Simulation summary

Ge2N3H (Cmc21); r2SCAN; energy above hull 0.0 meV/atom; cohesive energy 4.29 eV/atom; density 4.51 g/cm³
PrBr2 (R3m); r2SCAN+rVV10; hole mass (in the ab plane) 0.51 m_e; hole mass (along c) 1.1 m_e
barytocalcite Ba0.5Ca0.5CO3, point defect Va_Ba, in the growth environment that most promotes this defect; r2SCAN with HSE06 band edges (remark: further charges may be stable); formation energy with Fermi level at valence band top (charge -1) 3.88 eV; formation energy with Fermi level at valence band top (charge -2) 6.02 eV
CoY2C (Immm); r2SCAN+rVV10; reflectance (450 nm) 41 %; reflectance (550 nm) 48 %; reflectance (633 nm) 49 %; reflectance (650 nm) 49 %
Ga8Zn2Cu (C2/m); r2SCAN; interband ε2 (0.5 eV) 146; interband ε2 (0.75 eV) 99; interband ε2 (1 eV) 78; interband ε2 (1.25 eV) 62; interband ε2 (1.5 eV) 49; interband ε2 (2 eV) 31
SnCoLa2 (R3m); PBEsol+DMFT; largest lasting moment of a d shell in the paramagnet 0.306 μB; largest instantaneous moment of a d shell 1.518 μB; mass enhancement of the quasiparticles 1.224
PuRhSr2O6 (P21/c); r2SCAN+U; mean Bader charge (Sr) 1.62 e; mean Bader charge (Rh) 1.43 e; mean Bader charge (Pu) 2.47 e; mean Bader charge (O) -1.19 e
a-Si0.94Mg0.06O0.38N1.04; r2SCAN+rVV10 (remark: a learned potential made the glass); Cahill-Pohl minimum thermal conductivity at 300 K 1.5 W/(m K); Cahill-Pohl minimum thermal conductivity at high temperature 2.1 W/(m K); longitudinal speed of sound 9.04 km/s; transverse speed of sound 5.23 km/s
TaN(100)–1L-TiS3 interface; r2SCAN+rVV10 (remark: the sheet didn't stay whole); spacing 2.48 Å; work function of the contact 3.15 eV; change of vacuum level on adding the sheet 1.70 eV
HfMgSr2S5 (Cmc21); r2SCAN; elastic constant (C11) 113 GPa; elastic constant (C12) 23.0 GPa; elastic constant (C13) 24.6 GPa; elastic constant (C22) 69.4 GPa; elastic constant (C23) 28.7 GPa; elastic constant (C33) 49.9 GPa
InScMgS4 (Imma); r2SCAN; mean phonon frequency (Mg) 227 cm-1; mean phonon frequency (Sc) 207 cm-1; mean phonon frequency (In) 126 cm-1; mean phonon frequency (S) 239 cm-1
Zr7CeO16 (I-4m2), temperature: 300; r2SCAN; lattice thermal conductivity in its best direction at 300 K by the Boltzmann equation in r2SCAN 2.48 W/(m K); mean lattice thermal conductivity with one isotope of each element at 300 K by the Boltzmann equation in r2SCAN 2.44 W/(m K); share of the heat-carrying phonons' scattering that is by four-phonon collisions at 300 K by the Boltzmann equation in r2SCAN 18.5 %; free path beyond which half of the heat is carried at 300 K by the Boltzmann equation in r2SCAN 4.1 nm; lattice thermal conductivity along a at 300 K by the Boltzmann equation in r2SCAN 2.48 W/(m K); lattice thermal conductivity along b at 300 K by the Boltzmann equation in r2SCAN 2.48 W/(m K)
SnAgF5 (C2/c), point defect In_Sn; r2SCAN, against HSE06's band edges; defect's deepest level, from the nearer band edge 1.48 eV; defect's acceptor level, above the valence-band top 1.79 eV; defect's classical barrier to capture 0.09 eV; peak energy of the acceptor's emission 0.57 eV
PdWHf2 (P4/mmm), under uniaxial strain of +4.5% in the [110] direction, other dimensions fixed; HSE06; lowest optical phonon at the zone centre (negative if imaginary) 73.52 cm⁻¹
C8H9NOTe (P-1), at 1.5 GPa; rVV10; volume 9.9 Å³ per atom
AuCs4Br7 (C2/m); r2SCAN+rVV10; electrons per atom (filled shells, Cs 5p) 6.0; band centre from the Fermi level (filled shells, Cs 5p) -7.70 eV; electrons per atom (filled shells, Au 5d) 9.5; band centre from the Fermi level (filled shells, Au 5d) -3.89 eV; electrons per atom (filled shells, Br 4p) 5.5; band centre from the Fermi level (filled shells, Br 4p) -2.22 eV
carbon ditelluride (CTe2) (Pa-3); DD-r2SCANH; calculated smallest direct gap 2.817 eV
CrSc6Sb2 (P-62m); r2SCAN; unscreened plasma energy of free electrons 1.54 eV; least unscreened plasma energy over polarisations 1.17 eV; lowest plasmon 14.62 eV; sunlight absorbed by an opaque piece 53 %; daylight through a 10 nm film 34 %; width of hyperbolic range 0.00 eV
RhSr2Se3F (P4/mmm); r2SCAN; volume 26.7 Å³ per atom
NiCrAs2(010) slab (Pnnm), terminated by 2 As, with Cr2Ni beneath; r2SCAN; work function 4.94 eV
C9H12N2O3 (P-1); r2SCAN+rVV10; formation energy -0.28 eV per atom
CeMnP2O8 (P-3m1); HSE06; calculated band gap 1.11 eV
AlZn2Ir2NiHf3 (Amm2), 193Ir Mössbauer resonance; r2SCAN; isomer shift against Ir metal (Ir) 1.80 mm/s
Sr2Sc2O5 (C2/m), at 2.5 GPa; r2SCAN (remark: without LO-TO splitting); highest zone-center phonon 588 cm⁻¹
Ga2V5P (I4/mcm); r2SCAN; volume 13.2 Å³ per atom
Ga7Au2Y3 (Cmmm); r2SCAN; states at the Fermi level per eV per atom of its element (Y 4d) 0.68; states at the Fermi level per eV per atom of its element (Au 5d) 0.11; states at the Fermi level per eV per atom of its element (Ga 4s) 0.057; states at the Fermi level per eV per atom of its element (Ga 4p) 0.26
Y4Ga2O (I4/mmm); r2SCAN; electrons per atom (filled shells, O 2p) 4.8; band centre from the Fermi level (filled shells, O 2p) -6.33 eV
SnHgCu2S2Te2 (Fmm2); r2SCAN; density of states within about 0.4 eV of the Fermi level 0.160 states/eV per atom; highest zone-centre vibration of the computed cell 290.3 cm⁻¹
amorphous Hf52Sc24Si17Al7 oxynitride with 50% N; r2SCAN+rVV10 (remark: a learned potential made the glass); electronic dielectric constant 5.35; static dielectric constant 22.1
hexagonal close-packed aluminum; vdW-DF2 (remark: without LO-TO splitting); highest zone-center phonon 271 cm⁻¹
Cd2BeTe3 (Cmc21), temperature: 300; HSE06; lattice thermal conductivity along c at 300 K by the Boltzmann equation in HSE06 5.32 W/(m K)
GaCo2Dy6 (Immm); r2SCAN (remark: 4f levels left out); calculated band gap 0.00 eV